Simulation summary

- ScCu2As2 [P-3m1]: r2SCAN cell volume V (5 atoms) 85.50 Å³
- NbW3S4Se4 [P3m1]: GFN1-xTB (tight binding) unit-cell volume (Z = 1) 212.1 Å³
- Cr5O2(PO4)2 [P-1]: r²SCAN+U cell volume V 207.9 Å³, number of atoms in the cell 17
- LiAuBr2 [R-3m]: PBEsol unit-cell volume (hexagonal axes, Z = 3) 309.6 Å³
- Ca3Mg6BiSb2As3 [P31m]: BEEF-vdW cell volume (15 atoms) 404.2 Å³, volume per atom 26.95 Å³
- KAg3Te2 [C2/m]: r2SCAN conventional cell volume (24 atoms) 671.8 Å³, volume per atom 27.99 Å³
- SrHoInBr6 [P-31c]: r²SCAN+rVV10 unit-cell volume (Z = 2) 659.3 Å³
- Ti4AlBi2 [I4/mcm]: r2SCAN cell volume V (28 atoms) 571.2 Å³, volume per atom 20.40 Å³
- Y2CuSn [P4/mmm]: PBEsol cell volume V (4 atoms) 92.62 Å³
- Ba2ZnV2O8 [P21/c]: r²SCAN+rVV10 volume of the unit cell 776.4 Å³, number of atoms in the cell 52, volume per atom 14.93 Å³
- ordered SnSe0.5S0.5 [P2_1/m]: r2SCAN unit cell volume 212.8 Å³, number of atoms in the cell 8, volume per atom 26.60 Å³
- CeYCl3 [C2/m]: r²SCAN+U unit cell volume (20 atoms) 568.6 Å³
- Fe2AlB2 [Cmmm]: MACE-MPA-0 (machine-learned potential) volume of the conventional unit cell 86.48 Å³, number of atoms in the cell 10
- ZrTa3N6 [P21/m]: r2SCAN cell volume (20 atoms) 219.2 Å³, volume per atom 10.96 Å³
- VAg3 [Pm-3m]: LDA cell volume (4 atoms) 63.66 Å³, volume per atom 15.91 Å³
- Ga4AlAs3Sb2 [R3m]: PET-OMAD-S+D3(BJ) (machine-learned potential) unit cell volume (hexagonal axes) 725.1 Å³, number of formula units Z 3, volume per atom 24.17 Å³
- IrSbTe [P21/c]: r2SCAN unit cell volume (Z = 4) 278.7 Å³
- CdHgSeTe [I2_12_12_1]: PET-MAD-S 1.6+D3(BJ) (machine-learned potential) volume of the conventional unit cell 507.1 Å³, number of formula units Z 4
- Ga2PSb [Pmc21]: HSE06 unit cell volume 194.7 Å³, number of formula units Z 2
- CaZn(SCN)4 [P-1]: r2SCAN conventional cell volume (14 atoms) 274.7 Å³
- CaMg3Bi3 [R3c]: r2SCAN cell volume (hexagonal axes, Z = 6) 1193 Å³
- LiTcIr2 [P-6m2]: r2SCAN unit-cell volume (Z = 1) 55.88 Å³
- silver oxide [P4_2/mnm]: r²SCAN-L unit cell volume 96.31 Å³, number of atoms in the cell 6, volume per atom 16.05 Å³
- BAl3P3Sb [P3m1]: MACE-MPA-0 (machine-learned potential) volume of the unit cell 162.5 Å³, number of formula units Z 1